DFT results

MoCoZn (I4mm) was studied in r²SCAN, where its quadrupole coupling size (Co) equals 13.2 MHz, its highest NQR line (Co) equals 2.78 MHz, its field gradient Vzz (Zn) equals -1.08 ×10²¹ V/m², its field gradient's asymmetry (Zn) equals 0.00, its quadrupole coupling size (Zn) equals 3.18 MHz and its highest NQR line (Zn) equals 0.955 MHz.
trigonal ordered TiSb₀.₅As₀.₂₅P₀.₂₅ (P3̄m1, #164) was studied in r²SCAN, where its quadrupole coupling size (As) equals 15.1 MHz, its highest NQR line (As) equals 7.55 MHz, its field gradient Vzz (P) equals 0.85 ×10²¹ V/m² and its field gradient's asymmetry (P) equals 0.00.
Within r2SCAN+rVV10, tetragonal SrBiSb₂ (P4/mmm, #123) is found to have a quadrupole coupling size (Bi) of 404 MHz, a highest NQR line (Bi) of 67.3 MHz, a field gradient Vzz (Sb) of 30.0 ×10²¹ V/m², a field gradient's asymmetry (Sb) of 0.02, a quadrupole coupling size (Sb) of 393 MHz and a highest NQR line (Sb) of 118 MHz.
Within r²SCAN, orthorhombic SrMn₂B₆ (Immm, #71) is found to have a quadrupole coupling size (Mn) of 14.6 MHz and a highest NQR line (Mn) of 4.22 MHz.
delafossite AgFeO2 (R-3m) was studied in r2SCAN+U, where its quadrupole coupling size (O) equals 2.55 MHz and its highest NQR line (O) equals 0.766 MHz.
Within r²SCAN, cubic Ca₂N (Fd3̄m, #227) is found to have a quadrupole coupling size (N) of 0.499 MHz and a highest NQR line (N) of 0.374 MHz.
monoclinic CoC₆O₂N₆H₈ (C2/m, #12) was studied in r2SCAN+rVV10, where its quadrupole coupling size (O) equals 10.5 MHz and its highest NQR line (O) equals 2.90 MHz.
Within r2SCAN+rVV10, C8H4ClNO2 (Pna21) is found to have a quadrupole coupling size (Cl) of 69.4 MHz and a highest NQR line (Cl) of 34.8 MHz.
trigonal CaTiWO₆ (P3̄1c, #163) was studied in r²SCAN, where its quadrupole coupling size (O) equals 0.491 MHz and its highest NQR line (O) equals 0.132 MHz.
MnAuZn (P-62m) was studied in r²SCAN, where its quadrupole coupling size (Zn) equals 11.7 MHz and its highest NQR line (Zn) equals 3.52 MHz.
Within r²SCAN, hexagonal Zr₂Cu₃Zn (P6₃/mmc, #194) is found to have a quadrupole coupling size (Cu) of 4.27 MHz, a highest NQR line (Cu) of 2.31 MHz, a field gradient Vzz (Zn) of 0.98 ×10²¹ V/m², a field gradient's asymmetry (Zn) of 0.00, a quadrupole coupling size (Zn) of 2.90 MHz and a highest NQR line (Zn) of 0.870 MHz.
rhombohedral Rb₂TaPo₃O₁₂ (R3̄m, #166) was studied in r²SCAN, where its quadrupole coupling size (Ta) equals 181 MHz, its highest NQR line (Ta) equals 38.7 MHz, its field gradient Vzz (Po) equals -12.0 ×10²¹ V/m² and its field gradient's asymmetry (Po) equals 0.51.
BaMn2O4(O2)2 (Fddd) was studied in r²SCAN, where its quadrupole coupling size (Mn) equals 75.2 MHz and its highest NQR line (Mn) equals 22.4 MHz.
Within r²SCAN, huntite CaMg₃(CO₃)₄ is found to have a quadrupole coupling size (Mg) of 1.59 MHz and a highest NQR line (Mg) of 0.430 MHz.
Within r2SCAN+rVV10, C16H13ClFN3O2S (P-1) is found to have a quadrupole coupling size (Cl) of 75.3 MHz, a highest NQR line (Cl) of 37.7 MHz, a field gradient Vzz (F) of 27.4 ×10²¹ V/m² and a field gradient's asymmetry (F) of 0.17.
Cu3NbO4 (I-42m) was studied in r²SCAN, where its quadrupole coupling size (O) equals 0.719 MHz and its highest NQR line (O) equals 0.216 MHz.